Q: What does r²SCAN+U give for Na3LiPu2O6 in C2/m?
A: The field gradient Vzz (Li) is 0.054 ×10²¹ V/m², the field gradient's asymmetry (Li) is 0.21, the quadrupole coupling size (Li) is 0.052 MHz and the highest NQR line (Li) is 0.026 MHz.

Q: What does DFT (r2SCAN) give for Nb₆CoAl in Pm3̄, #200?
A: The field gradient Vzz (Nb) is 13.7 ×10²¹ V/m², the field gradient's asymmetry (Nb) is 0.23, the quadrupole coupling size (Nb) is 106 MHz, the highest NQR line (Nb) is 17.5 MHz, the field gradient Vzz (Co) is 0.00 ×10²¹ V/m² and the field gradient Vzz (Al) is 0.00 ×10²¹ V/m².